{"compound": "Br2Cu3O6Te2", "space_group": "C2/m", "method": "r2SCAN+rVV10", "volume of the conventional unit cell [Å³]": 449.3, "number of atoms in the cell": 26}
{"compound": "Ba4Sb2Te", "space_group": "I-42d", "method": "r2SCANh", "volume of the conventional unit cell [Å³]": 1164, "number of atoms in the cell": 28, "volume per atom [Å³]": 41.56}
{"compound": "Cl6TcV", "space_group": "P-1", "method": "r2SCAN+U+rVV10", "volume of the conventional unit cell [Å³]": 358.7, "number of atoms in the cell": 16}
{"compound": "Ga4P3Sb", "space_group": "I-42m", "method": "BEEF-vdW", "volume of the conventional unit cell [Å³]": 369.5, "number of formula units Z": 2}
{"compound": "F2I2Ru", "space_group": "Cmmm", "method": "rVV10", "volume of the conventional unit cell [Å³]": 220.2, "number of formula units Z": 2}
{"compound": "NiPt", "space_group": "R-3m", "method": "PET-OMat-S (machine-learned potential)", "volume of the conventional unit cell (hexagonal axes, Z = 3) [Å³]": 80.77}
{"compound": "BiPb3Te2", "space_group": "I4/mmm", "method": "r2SCAN+rVV10", "volume of the conventional unit cell [Å³]": 406.0, "number of atoms in the cell": 12}
{"compound": "CdHgSeTe", "space_group": "P3m1", "method": "PBE", "volume of the conventional unit cell [Å³]": 133.5, "number of formula units Z": 1, "volume per atom [Å³]": 33.37}
{"compound": "Ge4SSe2Te", "space_group": "Pm", "method": "rev-vdW-DF2", "volume of the conventional unit cell (8 atoms) [Å³]": 193.0}
{"compound": "In2Sn", "space_group": "Fm-3m", "method": "optB86b-vdW", "volume of the conventional unit cell [Å³]": 371.7, "number of atoms in the cell": 12}
{"compound": "Se2Te", "space_group": "C2", "method": "r2SCAN+rVV10", "volume of the conventional unit cell (6 atoms) [Å³]": 172.9}
{"compound": "ScZnGaO4", "space_group": "Imma", "method": "BEEF-vdW", "volume of the conventional unit cell (Z = 4) [Å³]": 326.2}
{"compound": "AgNb", "space_group": "P4/mmm", "method": "PBEsol", "volume of the conventional unit cell [Å³]": 33.56, "number of formula units Z": 1, "volume per atom [Å³]": 16.78}
{"compound": "HgPb2SnTe4", "space_group": "R3m", "method": "PET-OMAD-S (machine-learned potential)", "volume of the conventional unit cell (hexagonal axes) [Å³]": 747.5, "number of formula units Z": 3}
{"compound": "Fe3C", "space_group": "P6322", "method": "PBEsol", "volume of the conventional unit cell (Z = 2) [Å³]": 77.36, "volume per atom [Å³]": 9.670}
{"compound": "ordered Hf0.5Zr0.5O2", "space_group": "Cm", "method": "PBEsol", "volume of the conventional unit cell [Å³]": 347.7, "number of atoms in the cell": 24}
{"compound": "L10 titanium aluminide", "method": "HSE06", "volume of the conventional unit cell [Å³]": 32.04, "number of formula units Z": 1}
{"compound": "FeNiO6Si2", "space_group": "R-3", "method": "PBE", "volume of the conventional unit cell (hexagonal axes, 30 atoms) [Å³]": 326.2, "volume per atom [Å³]": 10.87}
{"compound": "Ba2SrRhSe6", "space_group": "Fm-3m", "method": "r2SCAN", "volume of the conventional unit cell (Z = 4) [Å³]": 1194}
{"compound": "AuGa", "space_group": "P3m1", "method": "PBE", "volume of the conventional unit cell [Å³]": 221.4, "number of atoms in the cell": 12}
{"compound": "CsSe3", "space_group": "P-1", "method": "r2SCAN", "volume of the conventional unit cell (16 atoms) [Å³]": 583.7}
{"compound": "Au8Sn", "space_group": "I4/mmm", "method": "PBEsol", "volume of the conventional unit cell (18 atoms) [Å³]": 316.9, "volume per atom [Å³]": 17.60}
{"compound": "AlPd4Ti3", "space_group": "Pmma", "method": "r2SCAN", "volume of the conventional unit cell [Å³]": 243.8, "number of atoms in the cell": 16}
{"compound": "GaMnNO", "space_group": "Pca2_1", "method": "PBEsol", "remark": "not the ground state", "volume of the conventional unit cell [Å³]": 195.1, "number of atoms in the cell": 16}
{"compound": "iron digermanide", "space_group": "P4_2/mnm", "method": "PET-OMat-S (machine-learned potential)", "volume of the conventional unit cell (Z = 2) [Å³]": 101.7}
{"compound": "Al7AuCa2", "space_group": "P4mm", "method": "r2SCAN+SOC", "volume of the conventional unit cell [Å³]": 204.1, "number of formula units Z": 1, "volume per atom [Å³]": 20.41}
{"compound": "K2Te", "space_group": "Fm-3m", "method": "PBE", "volume of the conventional unit cell (Z = 4) [Å³]": 558.9, "volume per atom [Å³]": 46.57}
{"compound": "CGa2Mn6", "space_group": "P4/mmm", "method": "r2SCAN", "volume of the conventional unit cell [Å³]": 119.4, "number of formula units Z": 1}
{"compound": "HoBi(AsO4)2", "space_group": "I-4m2", "method": "r2SCAN", "volume of the conventional unit cell (24 atoms) [Å³]": 325.2}
{"compound": "tetragonal tungsten disilicide", "method": "PBEsol", "volume of the conventional unit cell (6 atoms) [Å³]": 80.16}
{"compound": "lithium hexafluoroarsenate", "space_group": "R-3", "method": "r2SCAN", "remark": "doubtful: two programs disagree under PBEsol", "volume of the conventional unit cell (hexagonal axes, 24 atoms) [Å³]": 269.7}
{"compound": "AlMo3Ru2", "space_group": "P4/mmm", "method": "r2SCAN", "volume of the conventional unit cell [Å³]": 88.40, "number of formula units Z": 1}